Computed values

When 2H-germanium is calculated with Tersoff (force field), the unit cell volume (4 atoms) is 90.50 Å³. When ScTiCu4Ga2 in P4/mmm is calculated with DFT (r2SCAN), the unit-cell volume (8 atoms) is 110.4 Å³. When L10 TiIr is calculated with AM05, the volume of the unit cell is 29.10 Å³ and the number of atoms in the cell is 2. When Nb2TiMo in F-43m is calculated with PET-OMAD-S (machine-learned potential), the volume of the conventional unit cell is 263.2 Å³ and the number of atoms in the cell is 16. When Ba2AgZn3Ga4 in P-4m2 is calculated with DFT (r2SCAN), the unit cell volume (Z = 1) is 223.6 Å³. We ran r²SCAN+SOC on MgCdTe$_2$ in P$\bar{3}$m1 and found that its unit cell volume is 329.4 Å³ and its number of formula units Z is 3. When silver(I) bromide (AgBr) in F$\bar{4}$3m is calculated with vdW-DF-cx, the unit cell volume (8 atoms) is 241.1 Å³. When BaPtZn in P6$_3$/mmc is calculated with hybrid DFT (HSE06), the cell volume is 158.9 Å³ and the number of formula units Z is 2.